Computed values

Al2SSe2 (No. 12) / r²SCAN+rVV10 / elastic constant C46: -0.3 GPa
La2P7Ru12 (No. 174) / r2SCAN meta-GGA / atomic volume: 15 Å³ per atom
BeFe2Si (No. 139) / r2SCAN meta-GGA / atomic volume: 10 Å³ per atom
MnO6Si2Zn (No. 15), at T = 300 K / r²SCAN+U / lattice component of thermal conductivity (κl): 5.1 W m-1 K-1 / isotope-pure lattice thermal conductivity (LTC): 5.1 W m-1 K-1 / lattice thermal conductivity including grain-boundary scattering (100 nm grains): 3.8 W m-1 K-1 / thermal diffusivity of the lattice: 2.1 mm²/s / constant-volume heat capacity: 2.43 MJ/(m³ K) / heat-capacity-weighted anharmonic phonon linewidth as a percentage of frequency: 2.3